DFT results

## CsLiRuCl6 [P312]
r²SCAN+rVV10 results
N$_v$ at 300 K: 4.7e+20 cm⁻³
E(VB) − E(VB−1) in the spin channel of the valence-band maximum: 1.23 eV
separation of the valence-band edges of the two spin channels: 0.58 eV

## Yb$_6$NpO$_{12}$ [R$\bar{3}$]
r²SCAN results
N$_v$ at 300 K: 1.1e+21 cm⁻³
E(VB) − E(VB−1) in the spin channel of the valence-band maximum: 0.00 eV
separation of the valence-band edges of the two spin channels: 0.34 eV

## CsNaPuO$_3$ [P2$_1$/m]
r²SCAN results
N$_v$ at 300 K: 2.3e+20 cm⁻³
E(VB) − E(VB−1) in the spin channel of the valence-band maximum: 0.18 eV
separation of the valence-band edges of the two spin channels: 1.96 eV

## Ba$_2$CoRuO$_6$ [Cm]
r²SCAN+U results
N$_v$ at 300 K: 5.5e+20 cm⁻³
E(VB) − E(VB−1) in the spin channel of the valence-band maximum: 0.02 eV
separation of the valence-band edges of the two spin channels: 0.23 eV

## Ca(VO)$_2$(PO$_4$)$_2$·4H$_2$O [P1]
r²SCAN+U results
N$_v$ at 300 K: 2.7e+20 cm⁻³
E(VB) − E(VB−1) in the spin channel of the valence-band maximum: 0.11 eV
separation of the valence-band edges of the two spin channels: 1.48 eV

## MnP$_4$O$_{12}$ [P2$_1$]
r²SCAN+U results
N$_v$ at 300 K: 1e+21 cm⁻³
E(VB) − E(VB−1) in the spin channel of the valence-band maximum: 0.00 eV
separation of the valence-band edges of the two spin channels: 0.07 eV

## Li$_3$Ce$_2$PuS$_6$ [C2/m]
r²SCAN results
N$_v$ at 300 K: 1.3e+21 cm⁻³
E(VB) − E(VB−1) in the spin channel of the valence-band maximum: 0.00 eV
separation of the valence-band edges of the two spin channels: 2.02 eV

## SrMnO$_4$ [P2$_1$/c]
r²SCAN+U results
N$_v$ at 300 K: 2.1e+20 cm⁻³
E(VB) − E(VB−1) in the spin channel of the valence-band maximum: 0.00 eV
separation of the valence-band edges of the two spin channels: 1.41 eV

## MgNi2O4 [I41/amd]
r²SCAN+U results
N$_v$ at 300 K: 3e+19 cm⁻³
E(VB) − E(VB−1) in the spin channel of the valence-band maximum: 0.24 eV
separation of the valence-band edges of the two spin channels: 1.07 eV

## V2O3F3 [P1]
r²SCAN+U results
N$_v$ at 300 K: 9.9e+20 cm⁻³
E(VB) − E(VB−1) in the spin channel of the valence-band maximum: 0.01 eV
separation of the valence-band edges of the two spin channels: 1.53 eV

## RbMnVI$_6$ [C2]
r²SCAN+U+rVV10 results
N$_v$ at 300 K: 8.3e+19 cm⁻³
E(VB) − E(VB−1) in the spin channel of the valence-band maximum: 0.03 eV
separation of the valence-band edges of the two spin channels: 0.41 eV

## TlIn$_2$TiBr$_6$ [P$\bar{1}$]
r²SCAN+U+rVV10 results
N$_v$ at 300 K: 4e+19 cm⁻³
E(VB) − E(VB−1) in the spin channel of the valence-band maximum: 0.76 eV
separation of the valence-band edges of the two spin channels: 0.74 eV

## TlYCrCl$_6$ [C2]
r²SCAN+U+rVV10 results
N$_v$ at 300 K: 5.9e+20 cm⁻³
E(VB) − E(VB−1) in the spin channel of the valence-band maximum: 0.89 eV
separation of the valence-band edges of the two spin channels: 1.58 eV

## RbCoScCl$_6$ [C2]
r²SCAN+U+rVV10 results
N$_v$ at 300 K: 3.4e+20 cm⁻³
E(VB) − E(VB−1) in the spin channel of the valence-band maximum: 0.01 eV
separation of the valence-band edges of the two spin channels: 0.07 eV

## Bi$_2$MnBr$_8$ [C2/m]
r²SCAN+U+rVV10 results
N$_v$ at 300 K: 1.1e+20 cm⁻³
E(VB) − E(VB−1) in the spin channel of the valence-band maximum: 0.17 eV
separation of the valence-band edges of the two spin channels: 0.49 eV

## C14H32Gd2O28 [P-1]
r²SCAN+rVV10 results
N$_v$ at 300 K: 6.2e+20 cm⁻³
E(VB) − E(VB−1) in the spin channel of the valence-band maximum: 0.00 eV
separation of the valence-band edges of the two spin channels: 0.01 eV